DFT results

Sn<sub>2</sub>Fe<sub>3</sub>Li<sub>5</sub>O<sub>10</sub> [#2] | r2SCAN+U shifted to the HSE06 gap | refractive index at 589 nm (at 18° from a) 1.54 | refractive index at 589 nm (at 44° from b) 1.94 | refractive index at 589 nm (at 34° from c) 2.07
TiMnH [P4/nmm] | DFT (r2SCAN) | density 5.17 g/cm³ | cohesive energy 3.72 eV/atom | states at Fermi level 0.49 per eV per atom